Task: estimate the r²SCAN+D3(BJ) result for scheelite-type ScVO4 (space group #88).
Answer: volume of the unit cell 247.4 Å³, number of formula units Z 4 and volume per atom 10.31 Å³

Q: What does r²SCAN give for Mo3Ir (space group #223)?
A: The volume of the unit cell (Z = 2) is 122.6 Å³.

Task: estimate the r²SCAN result for NaCl-type ThN.
Answer: volume of the unit cell (Z = 4) 138.2 Å³

Q: What does r²SCAN+rVV10 give for Bi2O3 (space group #31)?
A: The volume of the unit cell is 185.4 Å³ and the number of formula units Z is 2.

Q: What does r²SCAN give for In2O (space group P63mc)?
A: The volume of the unit cell (6 atoms) is 120.8 Å³.

Task: estimate the r²SCAN result for ScAlCO (space group #166).
Answer: volume of the unit cell (hexagonal axes) 278.4 Å³, number of formula units Z 6 and volume per atom 11.60 Å³

Q: What does PBE give for CdZnO2 (space group P3m1)?
A: The volume of the unit cell is 57.86 Å³ and the number of formula units Z is 1.

Q: What does PBE give for LaAl4 (space group #139)?
A: The volume of the unit cell is 213.2 Å³ and the number of atoms in the cell is 10.

Q: What does PBEsol give for CoNi3Si4 (space group Pm)?
A: The volume of the unit cell is 93.77 Å³, the number of formula units Z is 1 and the volume per atom is 11.72 Å³.

Task: estimate the PET-MAD-S 1.6 (machine-learned potential) result for Ga7P2Bi4Sb (space group R3m).
Answer: volume of the unit cell (hexagonal axes) 1179 Å³ and number of formula units Z 3

Q: What does PBEsol give for Nb3Be2B2 (space group #71)?
A: The volume of the unit cell is 155.5 Å³, the number of formula units Z is 2 and the volume per atom is 11.11 Å³.

Q: What does rev-vdW-DF2 give for Ge2Sc2Te5 (space group #164)?
A: The volume of the unit cell (9 atoms) is 256.8 Å³.

Task: estimate the r²SCAN result for CaY4ReIr2AlH24 (space group #160).
Answer: volume of the unit cell (hexagonal axes) 1002 Å³ and number of formula units Z 3

Q: What does PBEsol give for SrPb5Se6 (space group #12)?
A: The volume of the unit cell (Z = 2) is 687.7 Å³.

Q: What does r²SCAN give for Fe5O8 (space group C2/m)?
A: The volume of the unit cell is 290.9 Å³ and the number of atoms in the cell is 26.

Task: estimate the HSE06 result for Ba3InO (space group Pm-3m).
Answer: volume of the unit cell (Z = 1) 167.5 Å³ and volume per atom 33.50 Å³

Q: What does r²SCAN give for CsMnCl3 (space group #221)?
A: The volume of the unit cell (5 atoms) is 132.4 Å³.

Task: estimate the MACE-MPA-0+D3(BJ) (machine-learned potential) result for Rb2Li2CaZnSe4 (space group #21).
Answer: volume of the unit cell 532.6 Å³ and number of atoms in the cell 20

Q: What does PBEsol give for Co6GeSi5 (space group #25)?
A: The volume of the unit cell (Z = 1) is 133.5 Å³.

Q: What does r²SCAN give for GdTl8Ge (space group #63)?
A: The volume of the unit cell is 1149 Å³ and the number of formula units Z is 4.

Task: estimate the PET-OMat-S+D3(BJ) (machine-learned potential) result for C14H8N2Se3 (space group Pca21).
Answer: volume of the unit cell (108 atoms) 1331 Å³

Q: What does PBE give for sellaite (MgF2)?
A: The volume of the unit cell is 68.40 Å³, the number of formula units Z is 2 and the volume per atom is 11.40 Å³.

Task: estimate the PBE+D3 result for CaCuP2O7 (space group P21/c).
Answer: volume of the unit cell (44 atoms) 520.5 Å³

Q: What does LDA give for SmAlGe (space group #109)?
A: The volume of the unit cell is 255.6 Å³, the number of formula units Z is 4 and the volume per atom is 21.30 Å³.